First-principles data

With PBEsol, we obtain for HfV$_{2}$TiSi$_{4}$ (space group R3m, rhombohedral) a unit cell volume (hexagonal axes) of 352.2 Å³ and a number of formula units Z of 3. With r2SCAN, we obtain for InBN2 (space group P-6m2) a conventional cell volume of 46.77 Å³ and a number of atoms in the cell of 4. With rVV10, we obtain for TiB (space group Pnma, orthorhombic) a unit-cell volume (8 atoms) of 85.55 Å³. Calculations on CuHgAlTe$_{3}$ (space group P222$_{1}$, orthorhombic) with HSE06 yield a unit cell volume (24 atoms) of 722.2 Å³. Calculations on LiSrP (space group P63/mmc) with PBEsol yield a cell volume (6 atoms) of 129.4 Å³. Calculations on hexagonal WC with LDA yield a volume of the conventional unit cell (2 atoms) of 20.29 Å³. Calculations on TiMoAu (space group P4/nmm, tetragonal) with HSE06 yield a conventional cell volume of 96.55 Å³ and a number of formula units Z of 2. Calculations on ErPt$_{3}$ (space group Pm$\bar{3}$m, cubic) with r2SCAN yield a unit cell volume of 67.24 Å³ and a number of formula units Z of 1. Calculations on Ti$_{3}$InN (space group C2/m, monoclinic) with r2SCAN yield a volume of the unit cell (Z = 4) of 300.2 Å³. Calculations on Al$_{2}$PSbO$_{8}$ (space group Cmmm, orthorhombic) with HSE06 yield a unit cell volume of 216.5 Å³ and a number of atoms in the cell of 24. Calculations on Ca2AgAu4Sb3 (space group P-4m2) with r2SCAN+SOC yield a unit-cell volume of 235.9 Å³ and a number of formula units Z of 1. With PET-MAD-S 1.6 (machine-learned potential), we obtain for Cs3RhClF5 (space group Cm) a cell volume (20 atoms) of 533.9 Å³ and a volume per atom of 26.70 Å³. Calculations on V$_{3}$Mo$_{3}$Sn$_{2}$ (space group R$\bar{3}$, rhombohedral) with HSE12 yield a volume of the unit cell (hexagonal axes) of 738.2 Å³, a number of formula units Z of 6 and a volume per atom of 15.38 Å³. Calculations on Y$_{3}$MgIn (space group Cmcm, orthorhombic) with r2SCAN yield a volume of the conventional unit cell (Z = 4) of 564.8 Å³. With PET-OMat-S (machine-learned potential), we obtain for Co$_{2}$NiCu (space group P4mm, tetragonal) a volume of the conventional unit cell of 44.23 Å³ and a number of atoms in the cell of 4. Calculations on TaCr7 (space group I4/mmm) with HSE06 yield a volume of the unit cell of 192.0 Å³ and a number of formula units Z of 2. With r2SCAN, we obtain for Co$_{9}$In$_{2}$Ga$_{8}$ (space group P4/mmm, tetragonal) a conventional cell volume of 240.5 Å³ and a number of atoms in the cell of 19. With PET-OMAD-S+D3(BJ) (machine-learned potential), we obtain for Al6Te2Se3S (space group Cm) a cell volume V of 598.1 Å³, a number of atoms in the cell of 24 and a volume per atom of 24.92 Å³. Calculations on TiSSe (space group Pmn2$_{1}$, orthorhombic) with rVV10 yield a cell volume V of 257.4 Å³ and a number of formula units Z of 4. Calculations on ZrTiNb$_{4}$Mo$_{6}$ (space group C2/m, monoclinic) with PET-OMat-S (machine-learned potential) yield a volume of the conventional unit cell (24 atoms) of 408.5 Å³. Calculations on Cd$_{2}$Mn$_{3}$O$_{8}$ (space group C2/m, monoclinic) with PBE+U yield a cell volume V (Z = 2) of 306.5 Å³ and a volume per atom of 11.79 Å³. Calculations on Fe$_{2}$Co$_{4}$AgSi (space group R$\bar{3}$m, rhombohedral) with PBEsol yield a cell volume (hexagonal axes) of 271.2 Å³, a number of formula units Z of 3 and a volume per atom of 11.30 Å³. With r2SCAN+rVV10, we obtain for BaGeP$_{2}$Se$_{6}$ (space group P2$_{1}$, monoclinic) a cell volume V (20 atoms) of 544.6 Å³. Calculations on Pd$_{5}$CdP (space group P4/mmm, tetragonal) with r2SCAN yield a cell volume V (7 atoms) of 108.4 Å³. With PBEsol, we obtain for Li$_{3}$PO$_{4}$ (space group P$\bar{4}$3m, cubic) a unit cell volume (8 atoms) of 123.1 Å³. Calculations on Rb$_{2}$Yb$_{2}$SbAs (space group P4mm, tetragonal) with r2SCAN+rVV10 yield a cell volume of 219.1 Å³, a number of formula units Z of 1 and a volume per atom of 36.52 Å³. Calculations on Na2O8IBr (space group I-4m2) with HSE06 yield a volume of the unit cell of 386.0 Å³ and a number of formula units Z of 2. Calculations on SnSi9 (space group I-4) with r2SCAN yield a volume of the conventional unit cell of 427.0 Å³ and a number of formula units Z of 2. Calculations on LiTi$_{2}$Tc (space group Fm$\bar{3}$m, cubic) with r2SCAN yield a cell volume V (Z = 4) of 238.4 Å³. With PBEsol, we obtain for NaSr$_{2}$TaS$_{6}$ (space group Fm$\bar{3}$m, cubic) a unit-cell volume (Z = 4) of 940.3 Å³. Calculations on ZnTe (space group F$\bar{4}$3m, cubic) with Stillinger-Weber (force field) yield a cell volume V of 227.1 Å³ and a number of atoms in the cell of 8. With HSE06, we obtain for Li$_{3}$Rh$_{6}$Si$_{2}$Ge (space group Immm, orthorhombic) a unit cell volume of 286.4 Å³, a number of formula units Z of 2 and a volume per atom of 11.93 Å³.